First-principles data

Crystal & Symmetry & Case & Theory & Remark & Result \\
\hline
LuInOSe$_2$ & P4/nmm & - & PBEsol & - & atomic volume 20.2 A^3/atom \\
Al$_{10}$Ge$_2$O$_{19}$(110) surface & Cmc2$_1$ & AlO$_2$ termination above AlO, AlO$_2$ and AlO$_2$ & r2SCAN & - & energy of occupied surface states above the valence band maximum 0.23 eV; mean in-plane tensile surface stress 1.6 N/m \\
Ba3V on amorphous HfO2 & - & - & r2SCAN & a learned potential made the glass & vacuum WF of the gate electrode with the dielectric removed 2.404 eV \\
pyrite cobalt disulfide(110) surface & - & S termination above Co$_2$S$_2$ & r2SCAN & - & vacuum work function 5.44 eV \\